DFT-PBEsol run on magnesium hafnium tin oxide (Mg2HfSnO6) (P4/mmm, no. 123) finished: unit cell volume = 130.0 Å³, number of formula units Z = 1
DFT-r2SCAN run on Cu2InBS4 (I-4, no. 82) finished: unit cell volume (Z = 2) = 279.4 Å³
DFT (LDA) run on SnF2O3S2 (P3_121, no. 152) finished: unit cell volume = 334.0 Å³, number of atoms in the cell = 24
DFT-PBEsol run on gallium tantalum oxide (GaTaO4) (Pnc2, no. 30) finished: unit cell volume (Z = 2) = 127.6 Å³
DFT-PBEsol run on Sr2Ni2As2N (C2/m, no. 12) finished: unit cell volume = 255.4 Å³, number of atoms in the cell = 14
DFT-PBEsol run on Sr2MgGa7 (C222) finished: unit cell volume = 420.1 Å³, number of formula units Z = 2
r2SCAN+rVV10 run on yttrium nickel carbide (YNiC2) (Amm2, no. 38) finished: unit cell volume = 96.08 Å³, number of atoms in the cell = 8
DFT-r2SCAN run on intermetallic ZrTiIr2 (Cmcm, no. 63) finished: unit cell volume = 266.7 Å³, number of atoms in the cell = 16, volume per atom = 16.67 Å³
DFT-r2SCAN run on intermetallic BaPt2Ga3 (Cmcm, no. 63) finished: unit cell volume (Z = 4) = 479.5 Å³
PET-OMat-S (machine-learned potential) run on ZrMoN2 (P-6m2) finished: unit cell volume = 43.78 Å³, number of formula units Z = 1, volume per atom = 10.95 Å³
revTPSS run on rock-salt YbS (Fm-3m, no. 225) finished: unit cell volume = 166.6 Å³, number of atoms in the cell = 8
MS2 run on Ga2Al3Sb4As (Imm2, no. 44) finished: unit cell volume (20 atoms) = 553.7 Å³